{"compound": "AlIrZrMg", "space_group": "F4̄3m, cubic", "method": "r2SCAN meta-GGA", "average LO phonon energy [meV]": 27}
{"compound": "AlScBa₂Se₅", "space_group": "Cmc2₁, orthorhombic", "method": "r2SCAN+rVV10 and r2SCAN", "average LO phonon energy [meV]": 24}
{"compound": "Be2GeSiN4", "space_group": "I-4", "method": "r2SCAN meta-GGA", "average LO phonon energy [meV]": 116}
{"compound": "SrAgScS3", "space_group": "P21/m", "method": "r2SCAN meta-GGA", "average LO phonon energy [meV]": 35}
{"compound": "InSiS3", "space_group": "P-31m", "method": "r2SCAN+rVV10 and r2SCAN", "average LO phonon energy [meV]": 32}
{"compound": "NbNaO₂", "space_group": "P6₃/mmc, hexagonal", "method": "r2SCAN meta-GGA", "average LO phonon energy [meV]": 61}
{"compound": "CaAg2Te2", "space_group": "P-3m1", "method": "r2SCAN+rVV10 and r2SCAN", "average LO phonon energy [meV]": 21}
{"compound": "Mg₃Si₄O₁₂", "space_group": "Cc, monoclinic", "method": "r2SCAN+rVV10 and r2SCAN", "average LO phonon energy [meV]": 70}
{"compound": "Al₅La₃O₁₂", "space_group": "Ia3̄d, cubic", "method": "r2SCAN meta-GGA", "average LO phonon energy [meV]": 71}
{"compound": "PdCaSeO₆", "space_group": "P312, trigonal", "method": "r2SCAN meta-GGA", "average LO phonon energy [meV]": 60}
{"compound": "CdAg₂GeS₄", "space_group": "Pna2₁, orthorhombic", "method": "r2SCAN meta-GGA", "average LO phonon energy [meV]": 31}
{"compound": "InAsS₄", "space_group": "I4̄, tetragonal", "method": "r2SCAN+rVV10 and r2SCAN", "average LO phonon energy [meV]": 26}
{"compound": "iridium dinitride (IrN₂)", "space_group": "P2₁/c, monoclinic", "method": "r2SCAN meta-GGA", "average LO phonon energy [meV]": 76}
{"compound": "Be₂Si₂AsP₃", "space_group": "C2, monoclinic", "method": "r2SCAN meta-GGA", "average LO phonon energy [meV]": 63}
{"compound": "Hf3ZrS8", "space_group": "R-3m", "method": "r2SCAN+rVV10 and r2SCAN", "average LO phonon energy [meV]": 36}
{"compound": "Cu2MgO4", "space_group": "I41/amd", "method": "r2SCAN meta-GGA", "average LO phonon energy [meV]": 55}